Simulation summary

HfO2 [Pmn2_1, No. 31], [100]–[010] shear strain: +2.25% by LDA -> E_strained − E_unstrained 1.762 meV per atom, shearing stress 2.325 GPa
SnHf3O8 [P2, No. 3], interstitial O by HSE06 (remark: further charges may be stable) -> (3+/2+) CTL above the VBM 0.41 eV, (3+/2+) CTL below the CBM 5.10 eV, (2+/0) CTL above the VBM 0.81 eV, (2+/0) CTL below the CBM 4.70 eV, (0/2-) CTL above the VBM 2.74 eV, (0/2-) CTL below the CBM 2.76 eV
PtCoCa2N [P4/mmm, No. 123] by PET-OMat-S (machine-learned potential) -> Hill-averaged shear modulus GH 44.04 GPa, E_VRH 113.3 GPa, stiffness matrix element C11 137.7 GPa, stiffness matrix element C12 32.26 GPa, stiffness matrix element C13 50.14 GPa, stiffness matrix element C33 326.9 GPa
NiV12Ge3 [Pmmm, No. 47] by r2SCAN -> theoretical Eg 0.00 eV
Mg3Cu8Ge [R3m] by r2SCAN (remark: metallic, and in good metals electrons carry most of the heat) -> bulk-to-shear modulus ratio 2.77, vl 4.98 km/s, transverse sound velocity 2.46 km/s, Debye-averaged speed of sound 2.76 km/s, TD 343 K, minimum phonon thermal conductivity 0.96 W m⁻¹ K⁻¹
CuHgCdInS4 [I-4] by r²SCAN+rVV10 -> V/N 23.0 Å³/atom
La2NiPt0.5Mn0.5O6 [P2_1/c, No. 14], random alloy by r²SCAN+U -> mean nearest-neighbour Pt–O distance 2.02 angstrom, mean nearest-neighbour Mn–O distance 1.92 angstrom
C9H12F9OP [R3c, No. 161] by r2SCAN -> r2SCAN-calculated gap in the absence of spin-orbit effects 6.45 eV
WHfO4 [Cmmm, No. 65] by r²SCAN+U -> magnitude of the W spin magnetic moment with spin-orbit coupling 0.92 μB
DyRbO2 [R-3m, No. 166], evaluated at temperature T = 300 K by r2SCAN -> κL 8.0 W m⁻¹ K⁻¹, isotopically pure lattice thermal conductivity 8.1 W m⁻¹ K⁻¹, lattice thermal conductivity at a grain size of 100 nm 6.0 W m⁻¹ K⁻¹, thermal diffusivity of the lattice 3.8 mm²/s, constant-volume heat capacity 2.13 MJ/(m³ K), heat-capacity-weighted anharmonic linewidth-to-frequency ratio in percent 1.8
Mn2Pd6Pt [C2/m] by r2SCAN -> G-modulus 57.6 GPa, modulus of elasticity 155 GPa, Poisson's ratio σ 0.35, mass density 11.7 g/cm^3, K 170 GPa, Ranganathan–Ostoja-Starzewski anisotropy index 1.7
IrLi6O6 [R-3, No. 148] by r2SCAN -> electron effective mass m* 5.80 m₀
ZnBeGe2As4 [I-42m, No. 121] by r2SCAN -> minimum Be–As interatomic distance 2.25 angstrom, minimum Zn–As interatomic distance 2.42 angstrom, minimum Ge–As interatomic distance 2.45 angstrom
CuNiLaGe2 [P4/nmm, No. 129] by r2SCAN (remark: metallic, and in good metals electrons carry most of the heat) -> bulk-to-shear modulus ratio 1.85, vl 5.00 km/s, transverse sound velocity 2.80 km/s, Debye-averaged speed of sound 3.12 km/s, TD 357 K, minimum phonon thermal conductivity 0.87 W m⁻¹ K⁻¹
Ga2Al2BN5 [Imm2], Si substituting for N (site 1 of 5), 10% Si by LDA (remark: doubtful) -> total spin moment ms of the cell 0.216 μB, maximum spin magnetic moment on a single atom 0.105 μB
Cu2CdSiSe2Te2 [Fmm2] by PET-OMAD-S (machine-learned potential) -> Hill-averaged shear modulus GH 21.38 GPa, E_VRH 57.25 GPa, Poisson's ratio from the Hill-averaged bulk and shear moduli 0.339, polycrystalline longitudinal sound velocity 3.908 km/s, polycrystalline shear wave velocity 1.929 km/s, Debye temperature derived from elastic moduli 221.7 K
Sr2Co(PO4)2 [P21/c], (100) surface, ending in SrO over O, from the bulk band edges by HSE06 -> E_vac − E_CBM 1.20 eV
Lu2TiO5 [Pnma] by r2SCAN -> E above hull 15 meV per atom, cohesive energy 7.13 eV per atom, mass density 8.08 g/cm^3
ZnSe, Cl diffusing interstitially, q=-1 by r2SCAN (remark: this method missed its lab check) -> migration barrier in all three dimensions 0.90 eV
KZrF5·H2O [P21/c] by r²SCAN with spin–orbit coupling -> energy separation of the spin-split valence bands 0.00 meV, α (VB spin splitting) 0.00 eV Å, CB spin splitting 0.00 meV, spin-splitting strength α in the conduction band 0.00 eV Å
SnCuPd6 [P4/mmm, No. 123] by r2SCAN -> Fermi-level density of states 0.81 per eV per atom
Al2RuMn [P4/mmm, No. 123] by r2SCAN -> Mn 3d projected DOS at the Fermi level (states/eV per Mn atom) 0.34, Ru 4d projected DOS at the Fermi level (states/eV per Ru atom) 0.29, Al 3p projected DOS at the Fermi level (states/eV per Al atom) 0.088
AlGeSb [P-3m1, No. 164] by r²SCAN+SOC -> V/N 27.8 Å³/atom
Fe13Ir3 [P4/mmm], (211) surface by r2SCAN -> γ_surf 2.69 J m-2